Within r²SCAN+U+rVV10, FeO8P2Sb [P21/m] is found to have a ΔE_hull of 44 meV atom⁻¹, a ρ of 4.08 g/cm3 and a ΔEf with SOC of -2.095 eV/atom.